Computed values

| crystal | space group | functional | r2SCAN electronic dielectric constant |
|---|---|---|---|
| C6H5O4N3 | P-1 | r²SCAN | 3.19 |
| ordered Zr₀.₅Ti₀.₅O₂ | P2/c | r²SCAN | 5.67 |
| Al₂GeSe | I-42d | r²SCAN | 9.22 |
| Ga₂SiTe | I-42d | r²SCAN | 12.30 |
| NaGeN | P63mc | r²SCAN | 6.33 |
| Al₈BiGa₃P₁₂ | P1 | r²SCAN | 9.34 |
| ordered CdTe₀.₂₅S₀.₇₅ | I-42m | r²SCAN | 6.08 |
| HgMgS₄Zn₂ | I-42m | r²SCAN | 5.51 |
| Zn7In8Al8SnO32 | Fmm2 | r²SCAN | 4.15 |
| CaCo₂NiO₆ | Cmcm | r²SCAN | 7.29 |
| N₇Si₄SrY | P6₃mc | r²SCAN | 4.71 |
| C₆H₄O₄N₂·H₂O | P-1 | r²SCAN | 2.83 |